{"formula": "La3AuGeS7", "sg": "P63", "xc": "r²SCAN", "largest longitudinal piezoelectric stress constant [C/m2]": 0.50, "largest longitudinal piezoelectric charge coefficient [pC/N]": 9.4, "maximum shear piezoelectric coefficient d [pC/N]": 12.9, "absolute value of the hydrostatic piezoelectric charge coefficient [pC/N]": 1.6, "largest longitudinal open-circuit electric field per unit uniaxial stress [mV m/N]": 60.6, "largest electromechanical coupling k_t² [%]": 1.6}